crystal; space group; functional; result
Sr₂TiBiO₆; P4/mmm; GGA-PBEsol; conventional cell volume (Z = 1) 139.8 Å³
Ba₂Ag₅In₅; Pmmm; r²SCAN; "unit cell volume 305.5 Å³; number of atoms in the cell 12"
Ba₃Pt₄Bi₄; Imm2; r2SCAN+rVV10; "unit cell volume 634.3 Å³; number of atoms in the cell 22"
Cu₆SnWSe₇S; R3m; r²SCAN; "volume of the unit cell (hexagonal axes) 1055 Å³; number of atoms in the cell 48"
CsTa₁₄Si₁₄N₃₅; P-6; r²SCAN; "unit cell volume 833.3 Å³; number of formula units Z 1"
B₂PN; R3m; GGA-PBEsol; "volume of the conventional unit cell (hexagonal axes) 104.5 Å³; number of atoms in the cell 12"
LaZn₂GaAl; Imm2; MACE-MPA-0 (machine-learned potential); unit cell volume (Z = 2) 201.1 Å³
C₁₉H₃Cl₉N₂S₂; P-1; r2SCAN+rVV10; volume of the conventional unit cell (70 atoms) 1055 Å³